[DFT-HSE06] ScAsS in Pnma, #62, temperature: 300: four-phonon scattering rate normalized to the total rate for heat-carrying phonons at 300 K (BTE at the HSE06 level) = 5.3 %, phonon mean free path at which the normalized cumulative κ_L reaches 0.5 (BTE with HSE06, T = 300 K) = 11.1 nm